Simulation summary

- Bi₃Ba₄KO (space group I4/mcm): DFT-PBE volume of the unit cell 1403 Å³, number of atoms in the cell 36
- HoN (space group Fm-3m): DFT (LDA) unit cell volume (Z = 4) 109.1 Å³
- HfSiO₄ (space group F4̄3m): DFT-PBE unit cell volume 564.2 Å³, number of formula units Z 4
- In2AlGaP2Sb2 (space group Cm): DFT-PBEsol volume of the unit cell 429.2 Å³, number of formula units Z 2
- HgPb₄S₃Se₂ (space group I4mm): DFT-PBEsol volume of the conventional unit cell (Z = 2) 514.2 Å³
- GeBiSbS4 (space group R3m): DFT (LDA) cell volume V (hexagonal axes) 464.7 Å³, number of formula units Z 3
- Ni₅PdPt₄ (space group P4/mmm): PET-OMat-S (machine-learned potential) cell volume V 132.9 Å³, number of formula units Z 1
- P₄O₆S₂ (space group C2/c): r2SCAN+D4 unit-cell volume (48 atoms) 865.0 Å³, volume per atom 18.02 Å³